Compound & Space group & Method & Result & expt. \\
\hline
Ca2Zn4AlSi3 & P-4m2 & r²SCAN & mean Ca Bader volume 13.8 Å^3; mean Zn Bader volume 17.6 Å^3; mean Al Bader volume 13.3 Å^3; mean Si Bader volume 22.9 Å^3 & - \\
AlB$_2$Na$_3$O$_6$ & P-3m1, No. 164 & r²SCAN & in-plane electron effective mass m*$_{ab}$ 0.62 m₀; m$_e$*[001] 0.44 m₀ & - \\
K2NpSe3 & C2/m & r²SCAN+rVV10 & average electron effective mass 32.00 m₀ & - \\
Cr2(SO4)3 & R-3 & LDA & formation energy -1.8 eV/atom & formation enthalpy -695.7 kcal/mol (298 K) \\